{"compound": "orthorhombic BaYCuSe3", "space_group": "Cmcm", "system": "(001) in-plane biaxial strain of -3%", "method": "r²SCAN", "lowest zone-centre optic mode frequency (negative when imaginary) [cm-1]": 51.19, "orientationally averaged electronic relative permittivity ε_r,∞": 6.917, "mean long-wavelength refractive index": 2.630}
{"compound": "LiScTiO4", "space_group": "Imma", "method": "r²SCAN", "⟨V_Bader⟩(Li) [Å3]": 3.5, "⟨V_Bader⟩(Sc) [Å3]": 8.3, "⟨V_Bader⟩(Ti) [Å3]": 6.8, "⟨V_Bader⟩(O) [Å3]": 15.1}